Computed values

Q: What does DFT (r2SCAN) give for Ga2 Ni1 Y5 [No. 55]?
A: The mean Bader basin volume (Y) is 18.8 Å³, the mean Bader basin volume (Ni) is 33.2 Å³ and the mean Bader basin volume (Ga) is 35.9 Å³.

Task: estimate the DFT (r2SCAN) result for Na4Ga3Ge3O12(BH4) sodalite.
Answer: mean Bader basin volume (Na) 9.2 Å³, mean Bader basin volume (Ga) 9.1 Å³, mean Bader basin volume (Ge) 8.2 Å³, mean Bader basin volume (H) 13.9 Å³, mean Bader basin volume (B) 3.7 Å³ and mean Bader basin volume (O) 19.0 Å³

Q: What does DFT (r2SCAN) give for La1 Pd4 Sc1 [No. 63]?
A: The mean Bader basin volume (La) is 22.8 Å³, the mean Bader basin volume (Sc) is 10.6 Å³ and the mean Bader basin volume (Pd) is 20.3 Å³.

Q: What does DFT (r2SCAN) give for La2Fe3Sn5 [C2/m]?
A: The mean Bader basin volume (La) is 23.4 Å³, the mean Bader basin volume (Fe) is 16.5 Å³ and the mean Bader basin volume (Sn) is 26.3 Å³.

Task: estimate the r2SCAN+rVV10 result for C28H14Cl2N4 [No. 2].
Answer: mean Bader basin volume (C) 9.6 Å³, mean Bader basin volume (H) 6.3 Å³, mean Bader basin volume (N) 18.5 Å³ and mean Bader basin volume (Cl) 29.7 Å³

Q: What does DFT (r2SCAN) give for Al1 C3 Hf4 [No. 194]?
A: The mean Bader basin volume (Hf) is 12.6 Å³, the mean Bader basin volume (Al) is 24.5 Å³ and the mean Bader basin volume (C) is 13.9 Å³.

Task: estimate the DFT (r2SCAN) result for Bi3 Ga1 Zr2 [No. 115].
Answer: mean Bader basin volume (Zr) 16.6 Å³, mean Bader basin volume (Ga) 20.6 Å³ and mean Bader basin volume (Bi) 31.0 Å³

Q: What does DFT (r2SCAN) give for Ag1 Fe1 Pd1 Pt1 [No. 99]?
A: The mean Bader basin volume (Fe) is 9.8 Å³, the mean Bader basin volume (Pd) is 16.7 Å³, the mean Bader basin volume (Pt) is 18.2 Å³ and the mean Bader basin volume (Ag) is 15.7 Å³.

Task: estimate the r2SCAN+rVV10 result for C11H11ClN4O2 [No. 9].
Answer: mean Bader basin volume (C) 8.4 Å³, mean Bader basin volume (H) 5.6 Å³, mean Bader basin volume (O) 18.6 Å³, mean Bader basin volume (N) 13.7 Å³ and mean Bader basin volume (Cl) 30.5 Å³

Q: What does DFT (r2SCAN) give for Cl1 F6 Na3 Sn2 [No. 167]?
A: The mean Bader basin volume (Na) is 8.2 Å³, the mean Bader basin volume (Sn) is 25.2 Å³, the mean Bader basin volume (Cl) is 32.3 Å³ and the mean Bader basin volume (F) is 16.0 Å³.

Task: estimate the r2SCAN+rVV10 result for C11H14Cl2F4N2OOs [No. 2].
Answer: mean Bader basin volume (F) 14.9 Å³

Q: What does DFT (r2SCAN) give for Ba1 Cu1 F1 Se1 [No. 129]?
A: The mean Bader basin volume (Ba) is 24.2 Å³, the mean Bader basin volume (Cu) is 14.2 Å³, the mean Bader basin volume (Se) is 28.6 Å³ and the mean Bader basin volume (F) is 14.7 Å³.

Q: What does DFT (r2SCAN) give for PaFe3B [Pm-3m]?
A: The mean Bader basin volume (Pa) is 18.6 Å³, the mean Bader basin volume (Fe) is 11.6 Å³ and the mean Bader basin volume (B) is 8.4 Å³.

Task: estimate the DFT (r2SCAN) result for ordered Cs0.25Na0.75HgF3 [No. 204].
Answer: mean Bader basin volume (Cs) 29.9 Å³, mean Bader basin volume (Na) 9.4 Å³, mean Bader basin volume (Hg) 18.2 Å³ and mean Bader basin volume (F) 16.0 Å³

Q: What does r2SCAN+rVV10 give for B1 K3 Se3 [No. 15]?
A: The mean Bader basin volume (K) is 22.7 Å³, the mean Bader basin volume (B) is 9.0 Å³ and the mean Bader basin volume (Se) is 43.9 Å³.

Task: estimate the r2SCAN+U result for F6 Ni2 Zn1 [No. 136].
Answer: mean Bader basin volume (Zn) 8.5 Å³, mean Bader basin volume (Ni) 8.8 Å³ and mean Bader basin volume (F) 12.6 Å³

Task: estimate the DFT (r2SCAN) result for Sm2Mn3Sb4S12 [P-1].
Answer: mean Bader basin volume (Sm) 17.4 Å³, mean Bader basin volume (Mn) 11.8 Å³, mean Bader basin volume (Sb) 21.8 Å³ and mean Bader basin volume (S) 25.6 Å³